First-principles data

Calculations on Bi3Se4 (R-3m) with PBE+D3(BJ) yield a unit cell volume (hexagonal axes) of 595.3 Å³, a number of atoms in the cell of 21 and a volume per atom of 28.35 Å³.